strontium iron tin oxide (Sr$_{3}$FeSn$_{2}$O$_{9}$) (space group P-3m1, no. 164) by r2SCAN → volume of the unit cell 190.5 Å³, number of atoms in the cell 15, volume per atom 12.70 Å³
Sr4Y2(Se2)(P2Se6)Se4 (space group P21) by r2SCAN → volume of the unit cell 2438 Å³, number of formula units Z 4
Ni4AgBi5 (space group Cmcm) by r²SCAN+rVV10 → volume of the unit cell (40 atoms) 808.8 Å³
zirconium tin sulfide (ZrSnS$_{4}$) (space group P2/m, no. 10) by PBE+D3(BJ) → volume of the unit cell 132.9 Å³, number of atoms in the cell 6
MgNiAsH (space group P-6m2, no. 187) by r2SCAN → volume of the unit cell (4 atoms) 48.48 Å³, volume per atom 12.12 Å³
MnGa2 (space group C2/m) by r²SCAN+rVV10 → volume of the unit cell (Z = 4) 187.0 Å³, volume per atom 15.58 Å³
MnBiS2 (space group C2/m) by r2SCAN (remark: doubtful) → volume of the unit cell 179.0 Å³, number of atoms in the cell 8, volume per atom 22.37 Å³
ZnGa$_{2}$GeAs$_{4}$ (space group I-42m, no. 121) by r²SCAN+rVV10 → volume of the unit cell (16 atoms) 358.1 Å³
yttrium silver telluride (YAg$_{3}$Te$_{3}$) (space group R-3, no. 148) by r²SCAN+rVV10 → volume of the unit cell (hexagonal axes, 42 atoms) 1142 Å³, volume per atom 27.19 Å³
Si$_{2}$BP (space group P-4m2, no. 115) by HSE06 → volume of the unit cell (Z = 1) 60.68 Å³
sodium palladium oxide (NaPd$_{2}$O$_{3}$) (space group R-3m, no. 166) by PBEsol → volume of the unit cell (hexagonal axes) 523.6 Å³, number of formula units Z 6
Hf2Nb2WC5 (space group R3m) by PBEsol → volume of the unit cell (hexagonal axes, Z = 6) 676.1 Å³
Tl4As3Bi (space group P-43m) by PBEsol+D3(BJ) → volume of the unit cell (Z = 1) 250.4 Å³, volume per atom 31.30 Å³
CrNiAg4 (space group P6222) by PBE → volume of the unit cell (Z = 3) 305.1 Å³, volume per atom 16.95 Å³
SrCu2GeS4 (space group I-42m) by r²SCAN+rVV10 → volume of the unit cell (Z = 2) 319.8 Å³
GaZr7N8 (space group Fm-3m) by r2SCAN → volume of the unit cell (64 atoms) 755.8 Å³
BaPt2Cu3 (space group P6/mmm) by r2SCAN → volume of the unit cell 107.2 Å³, number of formula units Z 1, volume per atom 17.87 Å³
scandium indium sulfide (ScInS$_{3}$) (space group P2$_{1}$/m, no. 11) by r²SCAN+rVV10 → volume of the unit cell 244.8 Å³, number of atoms in the cell 10
niobium titanium oxide (NbTi$_{3}$O$_{8}$) (space group C2/m, no. 12) by PET-MAD-S 1.6 (machine-learned potential) → volume of the unit cell 258.8 Å³, number of atoms in the cell 24
thorium iridium silicide (ThIrSi) (space group I4$_{1}$md, no. 109) by r²SCAN+rVV10 → volume of the unit cell (12 atoms) 249.6 Å³
lonsdaleite (C) by PBE → volume of the unit cell 22.84 Å³, number of atoms in the cell 4
lead copper telluride (PbCuTe$_{2}$) (space group P4/mmm, no. 123) by MACE-MPA-0 (machine-learned potential) → volume of the unit cell (4 atoms) 115.8 Å³, volume per atom 28.95 Å³
Y$_{3}$Sc$_{3}$P$_{2}$As$_{3}$Sb (space group Cm, no. 8) by PBEsol → volume of the unit cell 528.2 Å³, number of atoms in the cell 24
hafnium tin oxide (HfSn$_{2}$O$_{6}$) (space group P-31m, no. 162) by r2SCAN → volume of the unit cell 108.8 Å³, number of atoms in the cell 9